## Ag₃TaS₄ in P-43m
r2SCAN+rVV10 results
isochoric heat capacity (50 K): 71.2 J/(mol K)
isochoric heat capacity (100 K): 119.2 J/(mol K)
isochoric heat capacity (200 K): 166.4 J/(mol K)
isochoric heat capacity (298 K): 182.4 J/(mol K)
isochoric heat capacity (600 K): 195.2 J/(mol K)
isochoric heat capacity (1000 K): 197.6 J/(mol K)

## Ca2RhTiO6 in P21/c
r²SCAN results
isochoric heat capacity (50 K): 19 J/(mol K)
isochoric heat capacity (100 K): 75 J/(mol K)
isochoric heat capacity (200 K): 159 J/(mol K)
isochoric heat capacity (298 K): 198 J/(mol K)
isochoric heat capacity (600 K): 234 J/(mol K)
isochoric heat capacity (1000 K): 244 J/(mol K)